First-principles data

chalcopyrite ZnGeSb2 (I-42d) | r2SCAN+rVV10 | Vzz(Sb) -28.38 10²¹ V/m² | antimony quadrupole asymmetry parameter 0.68 | ¹²¹Sb NQR frequency ν2 (±3/2 ↔ ±5/2) 103.86 MHz